According to r2SCAN meta-GGA, tetragonal Ag4EuMg2Sr5 (I4/mmm, No. 139) has a unit cell volume of 755.8 Å³ and a number of atoms in the cell of 24.
According to r2SCAN meta-GGA, tetragonal CoZr2 (I4/mcm, No. 140) has a unit cell volume of 220.7 Å³ and a number of formula units Z of 4.
According to r2SCAN meta-GGA, rhombohedral Al4CuNi2 (R3m, No. 160) has a volume of the unit cell (hexagonal axes) of 278.0 Å³ and a number of atoms in the cell of 21.
At the vdW-DF level, Cs2RbInF6 (R-3) shows a unit-cell volume (hexagonal axes) of 666.0 Å³ and a number of atoms in the cell of 30.
At the DFT (PBE) level, tetragonal Si9Sn (I-4, No. 82) shows a unit cell volume of 433.5 Å³ and a number of formula units Z of 2.
According to MACE-MPA-0 (machine-learned potential), anatase (O2Ti) has a cell volume V (Z = 4) of 141.7 Å³.
At the GFN1-xTB (tight binding) level, rhombohedral AlAsGaP (R3m, No. 160) shows a cell volume V (hexagonal axes) of 266.4 Å³ and a number of formula units Z of 3.
According to optB88-vdW, Ca2CuSb (I4/mmm) has a unit cell volume (Z = 2) of 203.7 Å³.